When K$_4$Cl$_3$F [Pm$\bar{3}$m] is calculated with PBEsol (remark: doubtful: the cell and its end members may not have kept one structure), the enthalpy of mixing ΔH$_{mix}$ from the Fm$\bar{3}$m end members KCl and KF is 64.72 meV per atom.

We ran LAK on K$_4$ClF$_3$ [Pm$\bar{3}$m] (remark: doubtful: it includes the strain energy of another functional's geometry) and found that its enthalpy of mixing ΔH$_{mix}$ from the Fm$\bar{3}$m end members KCl and KF is 120.4 meV per atom.